rhombohedral Na3Ta3WN8 (space group R-3m) | DFT-r2SCAN | formation energy -0.92 eV atom⁻¹
Cu2MnSiTe4 (space group I-42m) | DFT-r2SCAN | formation energy -0.23 eV atom⁻¹
tetragonal Co2PtTiSi2 (space group P-4m2) | DFT-PBEsol | formation energy -0.31 eV atom⁻¹
cubic BaRh4Bi12 (space group Im-3) | r2SCAN+rVV10 | formation energy -0.32 eV atom⁻¹
trigonal Al3B (space group P-3m1) | DFT-r2SCAN | formation energy 0.01 eV atom⁻¹
cubic Cu2As (space group Fm-3m) | DFT-PBEsol | formation energy 0.05 eV atom⁻¹
monoclinic TiTaSe4 (space group C2/m) | DFT-r2SCAN (remark: doubtful: it includes the strain energy of another functional's geometry) | formation energy -0.85 eV atom⁻¹
tetragonal MgCd2ZnSe4 (space group I-4) | DFT-r2SCAN | formation energy -0.96 eV atom⁻¹